Calculated properties

Formula & Symmetry & System & Theory & Remark & Surface semilocal ionisation energy [eV] & Surface semilocal electron affinity [eV] \\
\hline
Cd2TeI3 & P21/c & (10-2) surface, against: TiO2 & r2SCAN+rVV10 & - & 6.61 & 4.43 \\
Li$_3$InSiSe$_5$ & Pna2$_1$, no. 33 & (010)-oriented surface, against: water & r2SCAN+rVV10 & from the mean of two faces 0.3 eV apart & 6.43 & 3.90 \\
cesium silver bismuth fluoride Cs$_2$AgBiF$_6$ & Fm$\bar{3}$m, no. 225 & (100)-oriented surface, against: InP & r2SCAN+rVV10 & about 1.3 eV more on a face of like energy & 4.32 & 1.19 \\
Bi$_2$Si$_3$O$_9$ & P6$_3$/m, no. 176 & (10$\bar{1}$0)-oriented surface & r2SCAN+rVV10 & - & 7.71 & 3.50 \\
yttrium scandium bromide YScBr$_3$ & C2/m, no. 12 & (20$\bar{1}$)-oriented surface, against: TiO2 & r2SCAN+rVV10 & - & 4.18 & 3.44 \\